Calculated properties

Calculations on GaScCu₂S₄ (I4̄) with PBEsol yield a cell volume (Z = 2) of 308.1 Å³.

Calculations on diamond cubic Si with LDA yield a cell volume V (8 atoms) of 157.5 Å³.

With r²SCAN, we obtain for LaPd4AlIn (I-4m2) a volume of the unit cell (Z = 2) of 256.8 Å³ and a volume per atom of 18.34 Å³.

With r²SCAN, we obtain for LuCo3B2 (P6/mmm) a volume of the unit cell of 62.58 Å³ and a number of formula units Z of 1.

With PBEsol, we obtain for PtCo₂Fe (C2/m) a unit cell volume (8 atoms) of 97.99 Å³ and a volume per atom of 12.25 Å³.

With r²SCAN, we obtain for FeSbTe (P2₁/c) a conventional cell volume of 246.0 Å³ and a number of formula units Z of 4.

Calculations on Mo₅Ti₂₅N₂₉ (P4/m) with r²SCAN yield a unit cell volume (Z = 1) of 570.5 Å³.

With SevenNet-0 (machine-learned potential), we obtain for CoMn (P4/mmm) (remark: not the ground state) a cell volume of 21.09 Å³, a number of atoms in the cell of 2 and a volume per atom of 10.54 Å³.

Calculations on InGa3P3As (Pm) with HSE06 yield a unit cell volume of 177.8 Å³, a number of formula units Z of 1 and a volume per atom of 22.23 Å³.

With MACE-MPA-0 (machine-learned potential), we obtain for Al₄CuAu (Cccm) a volume of the unit cell (24 atoms) of 391.3 Å³.

Calculations on NiFePd₂O₄ (C2/m) with PBE yield a conventional cell volume of 173.5 Å³ and a number of atoms in the cell of 16.

Calculations on MgSiO₃ (Imm2) with SevenNet-0 (machine-learned potential) yield a unit cell volume of 175.5 Å³ and a number of formula units Z of 4.

Calculations on Y₂Si₂O₇ (P2₁/m) with MACE-MPA-0 (machine-learned potential) yield a conventional cell volume of 293.6 Å³, a number of atoms in the cell of 22 and a volume per atom of 13.34 Å³.

Calculations on Al₄PAsSb₂ (Pmm2) with PBEsol yield a unit cell volume (8 atoms) of 201.3 Å³.

With r2SCAN+rVV10, we obtain for zinc blende CuCl (F4̄3m) a unit-cell volume of 150.9 Å³, a number of atoms in the cell of 8 and a volume per atom of 18.86 Å³.

With PET-OMat-S (machine-learned potential), we obtain for ScSbSeTe₂ (Cm) a unit cell volume of 608.7 Å³ and a number of atoms in the cell of 20.